First-principles data

Y2Au2Hg3 [C2/m]
functional: hybrid DFT (HSE06)
unit cell volume (Z = 2): 319.1 Å³
volume per atom: 22.79 Å³

Cd2 Hg1 Se1 Te2 [#156]
functional: Stillinger-Weber (force field)
unit cell volume (6 atoms): 190.6 Å³

zincblende MgTe
functional: DFT (PBEsol)
remark: doubtful
unit cell volume: 267.2 Å³
number of atoms in the cell: 8

Ca2 Cr1 O6 Sb1 [#12]
functional: MACE-MPA-0+D3(BJ) (machine-learned potential)
unit-cell volume: 236.3 Å³
number of formula units Z: 2